PBE+D3 gives TeCl<sub>4</sub> (C2/c) a unit cell volume (80 atoms) of 2413 Å³.

r²SCAN gives Th5Sn4 (P63/mcm) a unit cell volume (Z = 2) of 538.7 Å³.

r²SCAN predicts that Ca2AuGa7 (P4mm) has a cell volume of 197.3 Å³ and a number of formula units Z of 1.

r²SCAN gives RaNb<sub>5</sub>O<sub>8</sub> (P4/m) a unit cell volume of 183.3 Å³ and a number of atoms in the cell of 14.